Simulation summary

amorphous Hf-Si-La-Ti-O (cation ratio Hf:Si:La:Ti = 52:28:14:6)
functional: r²SCAN+rVV10
remark: a learned potential made the glass
harmonic heat capacity at 500 K: 0.411 J/g·K
harmonic heat capacity at 600 K: 0.428 J/g·K

amorphous In-Al-Mg-O (cation ratio In:Al:Mg = 78:13:9)
functional: r²SCAN+rVV10
remark: a learned potential made the glass
harmonic heat capacity at 100 K: 0.171 J/g·K
harmonic heat capacity at 150 K: 0.254 J/g·K
harmonic heat capacity at 200 K: 0.319 J/g·K
harmonic heat capacity at 250 K: 0.366 J/g·K
harmonic heat capacity at room temperature: 0.400 J/g·K
harmonic heat capacity at 400 K: 0.443 J/g·K

amorphous Si44B37P19 oxide
functional: r²SCAN+rVV10
remark: a learned potential made the glass
harmonic heat capacity at 500 K: 1.03 J/g·K
harmonic heat capacity at 600 K: 1.11 J/g·K

amorphous Pb-Bi-W-O (cation ratio Pb:Bi:W = 46:39:15)
functional: r²SCAN+rVV10
remark: a learned potential made the glass
harmonic heat capacity at 500 K: 0.252 J/g·K
harmonic heat capacity at 600 K: 0.258 J/g·K

amorphous Te-Ge-Se (14 at.% Ge and 13 at.% Se, balance Te)
functional: r²SCAN+rVV10
remark: a learned potential made the glass
harmonic heat capacity at 500 K: 0.217 J/g·K
harmonic heat capacity at 600 K: 0.218 J/g·K

amorphous SiC1.258N0.968 (ρ = 3.157 g/cm³)
functional: r²SCAN+rVV10
remark: a learned potential made the glass
harmonic heat capacity at 100 K: 0.136 J/g·K
harmonic heat capacity at 150 K: 0.285 J/g·K
harmonic heat capacity at 200 K: 0.434 J/g·K
harmonic heat capacity at 250 K: 0.571 J/g·K
harmonic heat capacity at room temperature: 0.692 J/g·K
harmonic heat capacity at 400 K: 0.884 J/g·K

amorphous Al-Si-Bi-O (cation ratio Al:Si:Bi = 67:18:15)
functional: r²SCAN+rVV10
remark: a learned potential made the glass
harmonic heat capacity at 100 K: 0.185 J/g·K
harmonic heat capacity at 150 K: 0.297 J/g·K
harmonic heat capacity at 200 K: 0.393 J/g·K
harmonic heat capacity at 250 K: 0.472 J/g·K
harmonic heat capacity at room temperature: 0.534 J/g·K
harmonic heat capacity at 400 K: 0.622 J/g·K

amorphous Al50Si20Hf18La12 oxide
functional: r²SCAN+rVV10
remark: a learned potential made the glass
harmonic heat capacity at 500 K: 0.595 J/g·K
harmonic heat capacity at 600 K: 0.624 J/g·K

amorphous S-Te-Ge (45 at.% Te and 5 at.% Ge, balance S)
functional: r²SCAN+rVV10
remark: a learned potential made the glass
harmonic heat capacity at 100 K: 0.217 J/g·K
harmonic heat capacity at 150 K: 0.257 J/g·K
harmonic heat capacity at 200 K: 0.279 J/g·K
harmonic heat capacity at 250 K: 0.293 J/g·K
harmonic heat capacity at room temperature: 0.301 J/g·K
harmonic heat capacity at 400 K: 0.310 J/g·K

amorphous Hf-Ta-Y-O (cation ratio Hf:Ta:Y = 55:34:11)
functional: r²SCAN+rVV10
remark: a learned potential made the glass
harmonic heat capacity at 100 K: 0.121 J/g·K
harmonic heat capacity at 150 K: 0.180 J/g·K
harmonic heat capacity at 200 K: 0.226 J/g·K
harmonic heat capacity at 250 K: 0.261 J/g·K
harmonic heat capacity at room temperature: 0.287 J/g·K
harmonic heat capacity at 400 K: 0.320 J/g·K

amorphous Co-Nb-Al (14 at.% Nb and 5 at.% Al, balance Co)
functional: DFT-r2SCAN
remark: a learned potential made the glass
harmonic heat capacity at 100 K: 0.224 J/g·K
harmonic heat capacity at 150 K: 0.299 J/g·K
harmonic heat capacity at 200 K: 0.337 J/g·K
harmonic heat capacity at 250 K: 0.358 J/g·K
harmonic heat capacity at room temperature: 0.371 J/g·K
harmonic heat capacity at 400 K: 0.384 J/g·K

amorphous Si24.1Al12.4O56.5N7
functional: r²SCAN+rVV10
remark: a learned potential made the glass
harmonic heat capacity at 500 K: 0.982 J/g·K
harmonic heat capacity at 600 K: 1.05 J/g·K

amorphous ITO (In:Sn = 60:40)
functional: r²SCAN+rVV10
remark: a learned potential made the glass
harmonic heat capacity at 100 K: 0.160 J/g·K
harmonic heat capacity at 150 K: 0.234 J/g·K
harmonic heat capacity at 200 K: 0.292 J/g·K
harmonic heat capacity at 250 K: 0.334 J/g·K
harmonic heat capacity at room temperature: 0.364 J/g·K
harmonic heat capacity at 400 K: 0.402 J/g·K

amorphous Al65Si35 oxynitride with 48% N
functional: r²SCAN+rVV10
remark: a learned potential made the glass
harmonic heat capacity at 500 K: 0.991 J/g·K
harmonic heat capacity at 600 K: 1.05 J/g·K

amorphous Ni-Zr-Cu (34 at.% Zr and 7 at.% Cu, balance Ni)
functional: DFT-r2SCAN
remark: a learned potential made the glass
harmonic heat capacity at 500 K: 0.348 J/g·K
harmonic heat capacity at 600 K: 0.351 J/g·K

amorphous As4Te5Se
functional: r²SCAN+rVV10
remark: a learned potential made the glass
harmonic heat capacity at 500 K: 0.242 J/g·K
harmonic heat capacity at 600 K: 0.243 J/g·K

amorphous C-B-N (29 at.% B and 6 at.% N, balance C, ρ = 2.743 g/cm³)
functional: r²SCAN+rVV10
remark: a learned potential made the glass
harmonic heat capacity at 500 K: 1.36 J/g·K
harmonic heat capacity at 600 K: 1.53 J/g·K

amorphous Si-La-Al-O (cation ratio Si:La:Al = 69:21:10)
functional: r²SCAN+rVV10
remark: a learned potential made the glass
harmonic heat capacity at 100 K: 0.223 J/g·K
harmonic heat capacity at 150 K: 0.334 J/g·K
harmonic heat capacity at 200 K: 0.424 J/g·K
harmonic heat capacity at 250 K: 0.498 J/g·K
harmonic heat capacity at room temperature: 0.560 J/g·K
harmonic heat capacity at 400 K: 0.651 J/g·K

amorphous Te-Si (21 at.% Si, balance Te)
functional: r²SCAN+rVV10
remark: a learned potential made the glass
harmonic heat capacity at 100 K: 0.171 J/g·K
harmonic heat capacity at 150 K: 0.195 J/g·K
harmonic heat capacity at 200 K: 0.208 J/g·K
harmonic heat capacity at 250 K: 0.216 J/g·K
harmonic heat capacity at room temperature: 0.221 J/g·K
harmonic heat capacity at 400 K: 0.226 J/g·K

amorphous Si32.4Ca5.3O46.7N15.6
functional: r²SCAN+rVV10
remark: a learned potential made the glass
harmonic heat capacity at 100 K: 0.244 J/g·K
harmonic heat capacity at 150 K: 0.394 J/g·K
harmonic heat capacity at 200 K: 0.521 J/g·K
harmonic heat capacity at 250 K: 0.628 J/g·K
harmonic heat capacity at room temperature: 0.718 J/g·K
harmonic heat capacity at 400 K: 0.854 J/g·K

amorphous Te-Ge (17 at.% Ge, balance Te)
functional: r²SCAN+rVV10
remark: a learned potential made the glass
harmonic heat capacity at 100 K: 0.174 J/g·K
harmonic heat capacity at 150 K: 0.192 J/g·K
harmonic heat capacity at 200 K: 0.200 J/g·K
harmonic heat capacity at 250 K: 0.204 J/g·K
harmonic heat capacity at room temperature: 0.206 J/g·K
harmonic heat capacity at 400 K: 0.208 J/g·K